Computed values

Nb2C [Fd-3m]
functional: PET-OMAD-S (machine-learned potential)
unit-cell volume: 670.1 Å³
number of formula units Z: 16
volume per atom: 13.96 Å³